Compound & Space group & Case & Functional & Remark & Result & experimental value \\
\hline
tetragonal CaAu4Ga4 & P42/nmc, no. 137 & - & r2SCAN & - & first-neighbor distance r(Au–Ga) 2.59 Å; first-neighbor distance r(Ca–Au) 3.21 Å & - \\
monoclinic Ba3Fe2O8 & C2/m, no. 12 & - & r²SCAN+U & - & first-neighbor distance r(Fe–O) 1.71 Å; first-neighbor distance r(Ba–O) 2.61 Å & - \\
La2SnSe5 & - & (100) film, about 12 Å thick (on the ordered crystal's own axes), with S for the outermost Se & r2SCAN & doubtful & work function 5.32 eV & - \\
trigonal ZrCu2P2 & P-3m1, no. 164 & - & r2SCAN & - & intrinsic resistivity at 300 K 22.0 micro-ohm cm & - \\
monoclinic La2RuGa & P21/m, no. 11 & - & r2SCAN & - & V_zz(Ru) -8.84 ×10²¹ V/m²; EFG asymmetry parameter η at the Ru site 0.73; absolute value of eQV_zz/h at the ruthenium nucleus 98.3 MHz; highest ν_NQR(Ru) 27.2 MHz; V_zz(Ga) -3.45 ×10²¹ V/m²; EFG asymmetry parameter η at the Ga site 0.35 & - \\
BaPt(AsO4)2 & P-3 & - & r2SCAN & - & Ba RMS displacement per axis at 0 K 0.041 Å; Pt RMS displacement per axis at 0 K 0.027 Å; As RMS displacement per axis at 0 K 0.035 Å; O RMS displacement per axis at 0 K 0.060 Å & - \\
Hf4Zr2CN5 & C2/m & (010) surface, 9.6 Å film & r2SCAN & - & surface energy σ 2.96 J m-2 & - \\
tetragonal Rb4SSe & P4/mmm, no. 123 & - & HSE06 & without LO-TO splitting & top zone-centre optical mode 156 1/cm & - \\
monoclinic K3ScZr2S6 & C2/m, no. 12 & - & r2SCAN & - & reflectivity (450 nm) 25 %; reflectivity (550 nm) 15 %; reflectivity (633 nm) 12 %; reflectivity (650 nm) 11 % & - \\
trigonal Al2MoO6 & P-31m, no. 162 & - & r2SCAN & - & density 4.89 g/cc; energy above the convex hull of competing phases 83 meV/atom; energy of cohesion 6.01 eV/atom & - \\
orthorhombic RbFe2Te3 & Cmcm, no. 63 & Fe 2p core level, reference: LaFePO, in space group 129 & r2SCAN & - & core-level shift in the initial-state approximation 0.69 eV & - \\
orthorhombic SmBr3 & Cmcm, no. 63 & - & r²SCAN+rVV10 & - & G-modulus 15.2 GPa; modulus of elasticity in tension 38.2 GPa; Poisson's coefficient ν 0.26; density 5.56 g/cc; bulk modulus of elasticity 22.2 GPa; universal anisotropy index A^U 1.9 & density 5.4 g/cm³ (rhombic) \\
monoclinic Mn2Fe2Co3 & Cm, no. 8 & - & PBEsol & - & lattice parameter a 16.21 Å; cell parameter along the b axis 3.885 Å; length of lattice vector c 2.399 Å; density 8.839 g/cc; average nearest-neighbor distance 2.374 Å; angle β between the conventional lattice vectors a and c 97.91 ° & - \\
tetragonal spinel CuRh2O4 & - & - & r²SCANh & - & total magnetic moment per atom 0.00 μ_B/atom & - \\
Cu13SnVAs2S16 & Cc & - & r2SCAN & - & calculated energy band gap 0.34 eV & - \\
Cu2ZnSiSe2S2 & C2 & - & r²SCAN+rVV10 & - & calculated energy band gap 1.26 eV & - \\
orthorhombic La6In5Sn & Immm, no. 71 & - & r2SCAN & - & avg. Bader vol. (La) 26.2 Å3; avg. Bader vol. (In) 35.2 Å3; avg. Bader vol. (Sn) 37.9 Å3 & - \\
Y6Pd2N & P21/c & - & r2SCAN & - & number of electrons outside the atoms per formula unit 0.45 & - \\
orthorhombic ZrMn2CP & Cmcm, no. 63 & - & r2SCAN & - & density 6.42 g/cc & - \\
CuGeSe3 & C2/m & - & HSE06 & - & calculated energy band gap 0.00 eV & - \\
tetragonal ScRu2Ge & P4/mmm, no. 123 & - & r2SCAN & - & first-neighbor distance r(Ru–Ge) 2.67 Å; first-neighbor distance r(Sc–Ru) 2.67 Å & - \\
Zr4N3 & I4/mmm & (100) surface, 11.4 Å film & PET-OMat-S (machine-learned potential) & - & surface energy σ 1.41 J m-2 & - \\
tetragonal ZnTa2O6 & P42/mnm, no. 136 & Ni dopant on a Zn site (Ni_Zn), 1 in 4 & PBEsol & - & calculated widest band gap in the vicinity of the Fermi level 1.062 eV; calculated electronic gap between occupied and empty levels 1.062 eV & undoped ZnTa2O6 (Pbcn): band gap 4.36 eV \\
tetragonal YNi4Ga8 & I4/mmm, no. 139 & - & r2SCAN & - & Y 4d PDOS at E_F (states/eV/Y atom) 0.52; Ni 3d PDOS at E_F (states/eV/Ni atom) 0.47; Ga 4s PDOS at E_F (states/eV/Ga atom) 0.044; Ga 4p PDOS at E_F (states/eV/Ga atom) 0.16 & - \\
BaNb8O14 & Pbam & - & phonons at Γ and the response to a field (r²SCAN) & - & static dielectric constant used in AMSET 35.4; effective polar-optical-phonon (POP) energy 55 meV & - \\
orthorhombic Nd2HfS5 & Pnma, no. 62 & - & r2SCAN & - & root mean square displacement (RMSD) of S along the crystallographic a axis at 298 K 0.088 Å; rms displacement u_rms of S along [010] at T = 298 K 0.080 Å; u_rms,∥c(S, 298 K) 0.081 Å & - \\
hexagonal Zr2Fe3Al & P63/mmc, no. 194 & - & r2SCAN & - & V_zz(Zr) -0.94 ×10²¹ V/m²; EFG asymmetry parameter η at the Zr site 0.00; absolute value of eQV_zz/h at the zirconium nucleus 4.02 MHz; highest ν_NQR(Zr) 1.20 MHz; V_zz(Fe) -4.74 ×10²¹ V/m²; EFG asymmetry parameter η at the Fe site 0.03 & - \\
cubic Cs4Pa3PuS12 & Im-3m, no. 229 & - & r²SCAN+rVV10 & - & valence-band separation E_v1 − E_v2 within the VBM spin channel 0.00 eV & - \\
P-421m BaTe3(001) on Pnma Sb2Se3(101) & - & - & r²SCAN+rVV10 with HSE06 band edges & - & barrier height for holes going from BaTe3 to Sb2Se3 0.114 eV; barrier height for electrons going from Sb2Se3 to BaTe3 0.156 eV & - \\
Re4Os5B & P-3m1 & - & r2SCAN & - & total magnetic moment per atom 0.00 μ_B/atom & - \\
monoclinic NpSnBr5 & P21/m, no. 11 & - & r²SCAN+rVV10 & - & electron effective mass along [010] 14 m0 & - \\
Ga4GeSb2Te & I-42m & - & r2SCAN & - & EPC constant λ at a p-type doping level of 0.1 holes/atom (r2SCAN) 0.38; logarithmic average phonon frequency ω_log at 0.1 holes per atom in r2SCAN 13.0 meV; superconducting critical temperature T_c at a hole doping of 0.1 per atom (anisotropic theory, r2SCAN) 0.4 K; SC transition temperature (r2SCAN, hole-doped, 0.1 h⁺/atom) 0.4 K & - \\